We ran r2SCAN meta-GGA on SrAg11Zn (C2/m) and found that its C46 is 0.2 GPa.

We ran r²SCAN+U on NiFeTa4O12 (Cmmm) and found that its C11 is 421 GPa, its C12 is 29.2 GPa, its C13 is 148 GPa, its C22 is 411 GPa, its C23 is 159 GPa and its C33 is 381 GPa.

When Rh4Ge3As (Pm) is calculated with r2SCAN meta-GGA, the C11 is 338 GPa, the C12 is 126 GPa, the C13 is 125 GPa, the C22 is 218 GPa, the C23 is 144 GPa and the C33 is 269 GPa.

We ran r2SCAN meta-GGA on Ti3Mn2Au (P4/mmm) and found that its C11 is 130 GPa, its C12 is 50.4 GPa, its C13 is 74.3 GPa, its C33 is 127 GPa, its C44 is 66.3 GPa and its C66 is 48.3 GPa.